DFT results

| formula | space group | case | method | result |
|---|---|---|---|---|
| WRhPt | I4mm, tetragonal | - | PET-OMat-S (machine-learned potential) | K<sub>0</sub> 245 GPa |
| CeAsS | Pnma | - | r2SCAN | volume scaling exponent of the magnetic moment 0.74; inverse volume compressibility 68.1 GPa |
| ZrAgZn<sub>2</sub> | Fm-3m, cubic | - | PET-OMat-S (machine-learned potential) | K<sub>0</sub> 102 GPa |
| Cd6HgSe7 | R3m | - | PET-OMAD-S+D3(BJ) (machine-learned potential) | average volume per atom 27.3 Å^3/atom |
| Sr15AcCr15AtO64 | P-4 | - | r2SCAN | E<sub>f</sub> -2.49 eV/atom |
| strontium pyroantimonate weberite | - | at 600 kelvin | r2SCAN | 50% thermal conductivity accumulation frequency 61 cm^-1; 90% thermal conductivity accumulation frequency 332 cm^-1 |
| RbNp<sub>2</sub>S<sub>6</sub> | Immm, orthorhombic | - | r2SCAN+rVV10 | average volume per atom 25.3 Å^3/atom |
| La<sub>2</sub>Cu<sub>3</sub>Ga<sub>2</sub> | C2/m, monoclinic | - | r2SCAN | C<sub>abs</sub>/V of a small sphere in water (400–700 nm) 22 μm²/μm³; C<sub>abs</sub>/V of a small sphere in water (700–1350 nm) 4.8 μm²/μm³ |
| 4H-stannic sulfide | P6<sub>3</sub>mc, hexagonal | Nb substituting for Sn (Nb<sub>Sn</sub>) | r2SCAN+rVV10 with HSE06 band edges | unpaired-spin count for q = +1 0.00; unpaired-spin count for q = 0 1 |
| strontium monoxide | Pm-3m, cubic | - | r2SCAN+U ΔSCF, scaled to measurement | estimated energy of the first Ce³⁺ 4f–5d absorption band 2.91 eV |
| CdGa<sub>5</sub>Al<sub>5</sub>O<sub>16</sub> | Cm, monoclinic | neutral O vacancy (V<sub>O</sub>) (site 4 of 12), 27-site supercell, all Δμ = 0 relative to the elemental phases | r2SCAN | formation energy E<sub>f</sub> 5.89 eV |
| SnS(100)/Mg<sub>2</sub>Ge(111) interface | - | - | r2SCAN+rVV10 with HSE06 band edges | barrier height for holes going from the film to the substrate -0.98 eV |